Within r2SCAN+U, MnW3(PO4)6 (R3, No. 146) is found to have a band gap pressure coefficient of -18.4 meV/GPa, a theoretical V(dE_g/dV) of 1.19 eV, a theoretical dE_g^dir/d ln V of 1.14 eV, a relative change in magnetic moment per unit volumetric strain, (dM/M)/(dV/V) of 0.00 and a bulk modulus B of 64.7 GPa.

ZrPt (Pnma) was studied in DFT (r2SCAN), where its density of states at the Fermi energy equals 0.65 per eV per atom.

In experiments on Ca3N2 (γ, orthorhombic), the density is 2.73 g/cm³ (theoretical (X-ray) density). Within DFT (r2SCAN), Ca3N2 (P63/mmc) is found to have a density of 2.576 g cm⁻³, an avg. NN distance r_NN of 2.380 angstrom, a lattice parameter a of 3.996 angstrom, a lattice parameter c of 13.82 angstrom and an average distance from the Ca site to the atoms in its nearest-neighbour shell of 2.451 angstrom.

BaH6F8 (P-62c) was studied in DFT (r2SCAN), where its average Ba Bader charge equals 1.80 e, its average H Bader charge equals 0.75 e and its average F Bader charge equals -0.79 e.

Cu4ZnFeGe2S8 (Amm2, No. 38) (temp. 300 K) was studied in DFT (r2SCAN), where its lattice component of thermal conductivity (κ_l) equals 8.9 W/(m·K), its lattice thermal conductivity without isotope scattering equals 9.0 W/(m·K), its lattice thermal conductivity at a crystallite size of 100 nm equals 3.7 W/(m·K), its thermal diffusivity due to phonons equals 4.4 mm²/s, its C_V per unit volume equals 2.02 MJ/(m³ K) and its heat-capacity-weighted anharmonic linewidth (% of frequency) equals 2.4.

Np2H2Br3Cl (P3m1, No. 156) was studied in r2SCAN+rVV10 shifted to the HSE06 gap, where its refractive index perpendicular to the c axis at 589 nm equals 2.19 and its real part of the refractive index for E ∥ c at 589 nm equals 2.06.

Hf3P2S3 (C2/m, No. 12) was studied in r2SCAN+rVV10, where its net spin moment equals 0.0 μB per atom.

Si3Ge2Sn (I-4m2, No. 119) (pressurized to 3 GPa) was studied in DFT (PBEsol), where its lowest optical phonon frequency at Γ (imaginary shown as negative) equals 55.40 cm^-1, its lattice thermal conductivity (κ_xx + κ_yy + κ_zz)/3 at room temperature equals 21.50 W/(m·K), its phonon thermal conductivity perpendicular to the c-axis at room temperature equals 25.30 W/(m·K) and its κ_l,avg (300 K, no isotope scattering) equals 23.49 W/(m·K).

Within DFT (PBEsol), ordered Zr0.5Ti0.5FeIrGa (P-4m2, No. 115) is found to have an average volume per atom of 14 Å^3/atom.

Within DFT (r2SCAN), HfMnNiAl5 (I4mm, No. 107) is found to have a relative change in magnetic moment per unit volumetric strain, (dM/M)/(dV/V) of 1.24 and a bulk modulus B of 119 GPa.

Mo2Ni6P3 (Pmmn, No. 59) was studied in DFT (r2SCAN), where its Re ε_r at 633 nm wavelength equals 1.6 and its optical dielectric constant (imaginary part, 633 nm) equals 23.

La12Co5Ru (C2/m, No. 12) was studied in r2SCAN+rVV10, where its resistivity × MFP, worst axis equals 28.3 ×10⁻¹⁶ Ω m².